Calculated properties

InTi₃Zn₂ (Cmmm) was studied in MACE-MPA-0 (machine-learned potential), where its cell volume V (Z = 2) equals 200.5 Å³.